When W10AgAu (C2/m) is calculated with HSE06 hybrid DFT, the unit-cell volume is 385.4 Å³, the number of atoms in the cell is 24 and the volume per atom is 16.06 Å³.
When ordered ZrS1.5Se0.5 (#156) is calculated with rev-vdW-DF2, the unit-cell volume is 140.6 Å³ and the number of atoms in the cell is 6.